Simulation summary

SG4 gives Ta4Nb5 (I4/mmm) a conventional cell volume (18 atoms) of 317.3 Å³.